First-principles data

r²SCAN+rVV10 with HSE06 band edges predicts that a film of BaF2(111) on GaO2H(100), fit 2 has a valence band lineup (BaF2 measured from GaO2H) of -1.76 eV and a conduction band lineup (BaF2 measured from GaO2H) of 1.55 eV.
r²SCAN+rVV10 with HSE06 band edges gives a film of LiOH(001) on ferroelectric orthorhombic HfO2(100) a valence band lineup (LiOH measured from HfO2) of -0.102 eV and a conduction band lineup (LiOH measured from HfO2) of 0.0440 eV.
r²SCAN+rVV10 with HSE06 band edges predicts that a film of AlAs(110) on Sb2AsS2(20-1) has a valence band lineup (AlAs measured from Sb2AsS2) of -0.428 eV and a conduction band lineup (AlAs measured from Sb2AsS2) of 0.945 eV.
r²SCAN+rVV10 with HSE06 band edges predicts that R-3c Al2O3(0001) on F-43m InP(111)A, fit 2 has a valence band lineup (Al2O3 measured from InP) of -3.68 eV and a conduction band lineup (Al2O3 measured from InP) of 3.14 eV.
r²SCAN+rVV10 with HSE06 band edges gives a film of CaHCl(001) on GaAs(100), fit 2 a valence band lineup (CaHCl measured from GaAs) of -2.55 eV and a conduction band lineup (CaHCl measured from GaAs) of 1.07 eV.
r²SCAN+rVV10 with HSE06 band edges predicts that P42/nmc ZrO2(001) on F-43m AlP(100) has a valence band lineup (ZrO2 measured from AlP) of -3.26 eV and a conduction band lineup (ZrO2 measured from AlP) of 0.170 eV.
r²SCAN+rVV10 with HSE06 band edges predicts that a film of AlWO4(20-1) on InP(110) has a valence band lineup (AlWO4 measured from InP) of -1.14 eV and a conduction band lineup (AlWO4 measured from InP) of -0.191 eV.
r²SCAN+rVV10 with HSE06 band edges gives a film of InGaP2(100) [zincblende (110)] on AlInAs2(112) [zincblende (110)], fit 3 (remark: not checked against measurements) a valence band lineup (InGaP2 measured from AlInAs2) of -0.23 eV and a conduction band lineup (InGaP2 measured from AlInAs2) of 0.15 eV.
r²SCAN+rVV10 with HSE06 band edges gives a film of SnF4(001) on WSe2(0001) a valence band lineup (SnF4 measured from WSe2) of -5.78 eV and a conduction band lineup (SnF4 measured from WSe2) of -1.65 eV.
r²SCAN+rVV10 with HSE06 band edges gives a film of InVO4(011) on RbDyO2(0001) (remark: 4f levels left out) a valence band lineup (InVO4 measured from RbDyO2) of -2.69 eV and a conduction band lineup (InVO4 measured from RbDyO2) of -3.08 eV.
r²SCAN+rVV10 with HSE06 band edges predicts that P63mc AlN(0001)A on P-3m1 SnS2(0001) has a valence band lineup (AlN measured from SnS2) of -1.56 eV and a conduction band lineup (AlN measured from SnS2) of 1.80 eV.
r²SCAN+rVV10 with HSE06 band edges predicts that a film of SeO2(100) on SiO2(101) (P4_12_12) has a valence band lineup (SeO2 measured from SiO2) of 1.38 eV and a conduction band lineup (SeO2 measured from SiO2) of -1.16 eV.
r²SCAN+rVV10 with HSE06 band edges predicts that P-3m1 HfSe2(0001) on R-3c Ga2O3(0001) has a valence band lineup (HfSe2 measured from Ga2O3) of 1.41 eV and a conduction band lineup (HfSe2 measured from Ga2O3) of -2.23 eV.
r²SCAN+rVV10 with HSE06 band edges predicts that a film of BaSnO3(100) on cubic CdS(100), fit 2 has a valence band lineup (BaSnO3 measured from CdS) of -1.00 eV and a conduction band lineup (BaSnO3 measured from CdS) of -0.527 eV.
r²SCAN+rVV10 with HSE06 band edges predicts that a film of GaP(100) on InPO4(011) has a valence band lineup (GaP measured from InPO4) of 2.66 eV and a conduction band lineup (GaP measured from InPO4) of 0.345 eV.
r²SCAN+rVV10 with HSE06 band edges gives P42/nmc HfO2(001) on Pm-3m CsPbF3(100) a valence band lineup (HfO2 measured from CsPbF3) of -1.18 eV.
r²SCAN+rVV10 with HSE06 band edges predicts that a film of GeSb2Te4(0001) on TiO2(101) (I4_1/amd) has a valence band lineup (GeSb2Te4 measured from TiO2) of 3.40 eV.
r²SCAN+rVV10 with HSE06 band edges gives a film of FeGa3(001) on cubic CdS(100) a valence band lineup (FeGa3 measured from CdS) of 1.46 eV and a conduction band lineup (FeGa3 measured from CdS) of 0.269 eV.
r²SCAN+rVV10 with HSE06 band edges predicts that a film of BiInO3(010) on LaYO3(100) has a valence band lineup (BiInO3 measured from LaYO3) of 0.56 eV.
r²SCAN+rVV10 with HSE06 band edges predicts that a film of Cu2CdGeSe4(001) on SrSnO3(010) has a valence band lineup (Cu2CdGeSe4 measured from SrSnO3) of 1.42 eV and a conduction band lineup (Cu2CdGeSe4 measured from SrSnO3) of -1.33 eV.
r²SCAN+rVV10 with dielectric-dependent hybrid r²SCAN band edges gives F-43m AlP(110) on P-4m2 InGaP2(100) [zincblende (110)], fit 3 (remark: this method missed its lab check) a valence band lineup (AlP measured from InGaP2) of -0.92 eV and a conduction band lineup (AlP measured from InGaP2) of -0.27 eV.
r²SCAN+rVV10 with HSE06 band edges predicts that a film of KBr(110) on La2TiO5(001) has a valence band lineup (KBr measured from La2TiO5) of -0.651 eV and a conduction band lineup (KBr measured from La2TiO5) of -0.229 eV.
r²SCAN+rVV10 with HSE06 band edges gives a film of HgCdTe2(001) [zincblende (100)] on SrHBr(001) a valence band lineup (HgCdTe2 measured from SrHBr) of 1.86 eV and a conduction band lineup (HgCdTe2 measured from SrHBr) of -2.48 eV.
r²SCAN+rVV10 with HSE06 band edges predicts that a film of SmSF(001) on PtP2(100) (remark: 4f levels left out) has a valence band lineup (SmSF measured from PtP2) of -1.74 eV and a conduction band lineup (SmSF measured from PtP2) of -1.46 eV.